{"formula": "RbRuF6", "sg": "R-3m", "xc": "PBEsol+U+SOC", "highest spin magnetic moment among all atomic sites [Bohr magnetons]": 2.056, "largest orbital moment magnitude on any atom [Bohr magnetons]": 0.037}
{"formula": "MgMnPt₂", "sg": "Cmmm", "xc": "DFT (r2SCAN)", "net spin moment [μ_B/atom]": 0.0}
{"formula": "Rb2UZr2Se6", "sg": "C2/m", "xc": "r2SCAN+rVV10", "N(EF) including spin-orbit coupling [per eV per atom]": 0.35}
{"formula": "BiCoGaO₆", "sg": "P321", "xc": "r2SCAN+U+rVV10", "net spin moment [μ_B/atom]": 0.0}
{"formula": "RbKPtC₂", "sg": "P3m1", "xc": "AM05", "volume [A^3/atom]": 25}
{"formula": "C₉H₁₃N₅S₂", "sg": "P-1", "xc": "r2SCAN+rVV10", "incompressibility [GPa]": 15}
{"formula": "YSb/AlN(0001) stack", "xc": "DFT (r2SCAN)", "interface energy [J/m2]": 1.40}
{"formula": "BaSc₂(SeO₃)₄", "sg": "P-1", "xc": "diffusion Monte Carlo on cohesion (with LDA's fixed nodes)", "DMC atomization energy per atom [eV atom⁻¹]": 4.68}